LiLa2FeO6 in R-3 | r²SCAN (remark: not the ground state) | volume of the conventional unit cell (hexagonal axes): 336.4 Å³ | number of atoms in the cell: 30
VTa in P-3m1 | PET-OMat-S (machine-learned potential) | conventional cell volume (Z = 2): 66.00 Å³
V2WMo in F-43m | r²SCAN | conventional cell volume (16 atoms): 231.5 Å³ | volume per atom: 14.47 Å³
Bi4As2Se3 in P-3m1 | r²SCAN+rVV10 | unit cell volume: 252.5 Å³ | number of atoms in the cell: 9
Y2CuAu in Fm-3m | PBEsol | cell volume V: 341.1 Å³ | number of atoms in the cell: 16
InGa2AlP3N in Pmm2 | PBEsol | unit-cell volume: 147.2 Å³ | number of atoms in the cell: 8
GeSi3 in R3m | GFN1-xTB (tight binding) | unit cell volume (hexagonal axes): 270.4 Å³ | number of formula units Z: 3
HfAuAl in P-6m2 | r²SCAN | unit cell volume: 109.0 Å³ | number of atoms in the cell: 6